DFT results

At the r²SCAN level, TiMoN2 [R-3m] shows a volume of the conventional unit cell (hexagonal axes, Z = 3) of 116.9 Å³.
At the r²SCAN level, Ti5B6 [No. 65] shows a unit-cell volume of 220.2 Å³ and a number of atoms in the cell of 22.
According to vdW-DF2, YLaSbC2 [No. 107] has a volume of the conventional unit cell (Z = 2) of 237.6 Å³.
At the r²SCAN+D3(BJ) level, Ba2AsPS6 [No. 146] shows a volume of the unit cell (hexagonal axes) of 781.3 Å³ and a number of formula units Z of 3.
According to SevenNet-0+D3(BJ) (machine-learned potential), MoSeS [C2/m] has a volume of the unit cell of 453.0 Å³ and a number of atoms in the cell of 24.
At the r²SCAN level, ZnPtC6N6 [No. 225] shows a cell volume of 1181 Å³ and a number of formula units Z of 4.
At the r²SCAN level, GaLaSr2O5 [No. 69] shows a cell volume V of 1056 Å³ and a number of formula units Z of 8.
At the rVV10 level, Ta2PtS4Se2 [No. 12] shows a volume of the conventional unit cell (18 atoms) of 377.6 Å³.
At the MACE-MPA-0 (machine-learned potential) level, Pd2Cu3Au3 [P2/m] shows a volume of the unit cell of 122.8 Å³, a number of atoms in the cell of 8 and a volume per atom of 15.35 Å³.
At the r²SCAN level, Rb2InCrBr6 [P-1] shows a volume of the unit cell of 672.0 Å³, a number of formula units Z of 2 and a volume per atom of 33.60 Å³.
According to PBEsol, half-Heusler PdTiGe has a volume of the conventional unit cell (Z = 4) of 203.8 Å³.
At the r²SCAN+rVV10 level, W2ZrSSe5 [No. 156] shows a volume of the unit cell of 194.5 Å³ and a number of atoms in the cell of 9.
At the PBEsol level, NbScO4 [No. 15] shows a unit cell volume (24 atoms) of 259.4 Å³.
At the PBE level, Ag6AsNO8 [No. 195] shows a volume of the unit cell (Z = 1) of 227.2 Å³.
At the PET-MAD-S 1.6 (machine-learned potential) level, NiBaS2 [No. 129] shows a conventional cell volume of 172.9 Å³ and a number of atoms in the cell of 8.
According to r²SCAN+U, FeAsO4 [No. 14] has a cell volume V of 359.3 Å³ and a number of formula units Z of 4.
At the PBE level, WSiC2 [No. 115] shows a cell volume V of 47.49 Å³, a number of formula units Z of 1 and a volume per atom of 11.87 Å³.
According to optB86b-vdW, AlY3Mg2 [No. 164] has a unit cell volume (Z = 1) of 151.8 Å³.
According to r²SCAN, Nb3Li2O3 [No. 12] has a unit cell volume of 387.2 Å³ and a number of formula units Z of 4.
At the r²SCAN level, Na2W2O7 [Cmce] shows a volume of the unit cell (Z = 8) of 1259 Å³.
At the LDA level, PdPtMgGe [No. 47] shows a cell volume V of 58.78 Å³, a number of atoms in the cell of 4 and a volume per atom of 14.70 Å³.
According to r²SCAN+rVV10, delafossite AgLuO2 [R-3m] has a unit-cell volume (hexagonal axes) of 184.9 Å³ and a number of formula units Z of 3.
According to PBEsol, RhPt3Nb4 [No. 47] has a cell volume V of 125.6 Å³, a number of formula units Z of 1 and a volume per atom of 15.70 Å³.
At the PET-MAD-S 1.6 (machine-learned potential) level, Al2In2AsSb3 [No. 160] shows a unit cell volume (hexagonal axes) of 731.3 Å³ and a number of atoms in the cell of 24.
According to r²SCANh, NaB15 [No. 74] has a cell volume of 503.0 Å³ and a number of atoms in the cell of 64.
According to r²SCAN+rVV10, AuAlSiTe4 [C2] has a cell volume V of 438.2 Å³ and a number of atoms in the cell of 14.
At the r²SCAN level, La2SiC [No. 1] shows a cell volume (32 atoms) of 770.2 Å³.
At the r²SCAN level, bridgmanite (MgSiO3) [Pnma] shows a unit cell volume of 162.4 Å³ and a number of atoms in the cell of 20.
At the PET-OMAD-S (machine-learned potential) level, MoHfCP [No. 156] shows a unit cell volume of 53.63 Å³, a number of atoms in the cell of 4 and a volume per atom of 13.41 Å³.
According to r²SCAN+rVV10, Hg2Ti6C5 [No. 194] has a volume of the unit cell (26 atoms) of 325.0 Å³.
According to r²SCAN, elpasolite Rb2NaAlF6 [Fm-3m] has a cell volume V of 563.5 Å³ and a number of formula units Z of 4.
According to PET-OMat-S (machine-learned potential), In4CdP4Se [No. 160] has a conventional cell volume (hexagonal axes, 30 atoms) of 812.4 Å³.